Calculated properties

crystal & space group & theory & result \\
\hline
Sn2Cs2Se2S & C2/m & r²SCAN+rVV10 & average partial charge on cesium by Bader partitioning 0.78 e; average partial charge on tin by Bader partitioning 0.80 e; average partial charge on selenium by Bader partitioning -1.01 e; average partial charge on sulfur by Bader partitioning -1.13 e \\
C2H3N & Cmc21 & r²SCAN+rVV10 & average partial charge on carbon by Bader partitioning 0.51 e; average partial charge on hydrogen by Bader partitioning 0.11 e; average partial charge on nitrogen by Bader partitioning -1.35 e \\